Pt2Te3S [C2/m] | r2SCAN+rVV10 | absorption cross section per unit volume of a small sphere in water from 400 to 700 nm: 14 μm²/μm³ | absorption cross section per unit volume of a small sphere in water from 700 to 1350 nm: 3.5 μm²/μm³
monoclinic BiSe₆Sn₃ [P2₁/m, no. 11] | r2SCAN+rVV10 | Bi 6s electron count per atom (filled states): 2.0 | bismuth 6s band centre (filled states only, Fermi level at zero): -11.03 eV | Bi 6p electron count per atom (filled states): 2.4 | Sn 5s electron count per atom (filled states): 1.5 | tin 5s band centre (filled states only, Fermi level at zero): -7.04 eV | Sn 5p electron count per atom (filled states): 2.0
tetragonal PtSe [P4₂/mmc, no. 131] | r2SCAN | average high-frequency dielectric constant ε∞: 14.23
monoclinic PtSn₂Y₂ [C2/m, no. 12] | r2SCAN | elastic constant C44: 52.9 GPa | elastic constant C55: 37.7 GPa | elastic constant C66: 41.5 GPa | elastic constant C15: -0.6 GPa | elastic constant C25: 12.4 GPa | elastic constant C35: 6.5 GPa